Computed values

monoclinic SnTiTe₂Se₂ [C2] by PBEsol => unit cell volume 373.7 Å³, number of atoms in the cell 12
hexagonal Hf₂Ba₂P₃I₃ [P6̄m2] by PBE => unit cell volume (Z = 1) 335.4 Å³, volume per atom 33.54 Å³
monoclinic Bi₂ScS₄Br [C2/m] by HSE06 => conventional cell volume 411.3 Å³, number of formula units Z 2, volume per atom 25.71 Å³
La2PtSb2 [P63/mmc] by r2SCAN => volume of the conventional unit cell 293.7 Å³, number of formula units Z 2, volume per atom 29.37 Å³
orthorhombic Sn₃NaP₃ [Pmc2₁] by r2SCAN => unit-cell volume (Z = 2) 376.7 Å³
Ca3PbS [Pm-3m] by r2SCAN => cell volume 150.2 Å³, number of formula units Z 1, volume per atom 30.05 Å³
hexagonal AgBaGe [P6₃/mmc] by r2SCAN => conventional cell volume 173.3 Å³, number of atoms in the cell 6, volume per atom 28.89 Å³
orthorhombic Na₂Se₂S [Cmc2₁] by PET-OMat-S+D3(BJ) (machine-learned potential) => volume of the unit cell 455.1 Å³, number of formula units Z 4